Ba3Sc2Cu2O5Te2 (I4/mmm, #139); BEEF-vdW; effective mass of electrons 0.36 m_0
BaSrAuP (F-43m, #216); DFT-PBEsol; effective mass of electrons 0.13 m_0
SrCuAlS3 (P2_1/m, #11); DFT-r2SCAN; effective mass of electrons 0.56 m_0
Li2ReH9 (Cm, #8); DFT-r2SCAN; effective mass of electrons 2.30 m_0
Al5P2As2Sb (C2, #5); TASK (remark: doubtful); effective mass of electrons 0.32 m_0
Se3S2 (Cc); r2SCAN+rVV10; effective mass of electrons 1.10 m_0
In3Al3Sb2As4 (P3m1, #156); MS1; effective mass of electrons 0.05 m_0
MgMnAs2O7 (P2_1/c, #14); r2SCAN+U; effective mass of electrons 0.42 m_0
C7H5CuN3O2 (Pnma); r2SCAN+rVV10; effective mass of electrons 11.00 m_0
ScYAl2N4 (P2/m, #10); DFT-r2SCAN; effective mass of electrons 0.37 m_0
NaSbO3 (Cmcm), +2% uniaxial strain along [010]; optB88-vdW; effective mass of electrons 0.46 m_0
Sr3CoInO6 (R-3c); r2SCAN+U; effective mass of electrons 12.00 m_0
FrCr5Se8 (C2/m, #12); DFT-r2SCAN; effective mass of electrons 1.30 m_0
HfTiSi4C6 (Cm, #8); DFT-PBEsol; effective mass of electrons 0.35 m_0
vacancy-ordered double perovskite Rb2PtCl6, (001)-plane biaxial strain: +1%; r2SCAN+D3(BJ)-ATM (remark: doubtful); effective mass of electrons 0.72 m_0
C4H20B4F2N2O6 (P-1, #2), pressurized to 3 GPa; HISS+SOC (remark: doubtful); effective mass of electrons 2.24 m_0
Sr3Sb2O8 (R-3m, #166), (0001)-plane biaxial strain: +1%; DFT-r2SCAN; effective mass of electrons 0.40 m_0
AgAlO2 (P6_3/mmc, #194), shear strain of +1.2% between the [11-20] and [1-100] directions; GLLB-SC; effective mass of electrons 0.53 m_0
BaY2GeN4 (Cmcm); DFT-r2SCAN; effective mass of electrons 0.42 m_0
BaSr2Al3Sn3H3 (R3, #146); MS0; effective mass of electrons 0.29 m_0
InS (Pnnm, #58), ε_[100] = +1.5%, uniaxial; GLLB-SC; effective mass of electrons 0.57 m_0 [expt.: unstrained InS (orthorhombic, Pnnm): electron mass 0.4 m_e]
RbAgCdTe2 (I-4m2); r2SCAN+rVV10; effective mass of electrons 0.18 m_0
Ca2AsP (P3m1, #156); r2SCAN+rVV10; effective mass of electrons 0.18 m_0
Sr2SnF8 (Cm, #8); DFT-r2SCAN; effective mass of electrons 0.84 m_0
AgAlSe2 (Ibam, #72); DFT (LDA); effective mass of electrons 0.20 m_0
CsCuInP6O18 (P-1, #2); DFT-r2SCAN; effective mass of electrons 10.00 m_0
Rb2PbCd2Se4 (C2/m); r2SCAN+rVV10; effective mass of electrons 0.45 m_0
LiKMoO4 (I-4); DFT-PBEsol (remark: doubtful); effective mass of electrons 3.43 m_0
In2Si2O7 (Fd-3m, #227), shear strain of +1.8% between the [001] and [110] directions; DFT-r2SCAN; effective mass of electrons 0.30 m_0
YBO2Se (Cmc2_1, #36); DFT-r2SCAN; effective mass of electrons 1.30 m_0
BeZnTe2 (I-42d, #122); WC; effective mass of electrons 0.34 m_0
α-PbO2-type ZnF2; DFT-r2SCAN; effective mass of electrons 0.45 m_0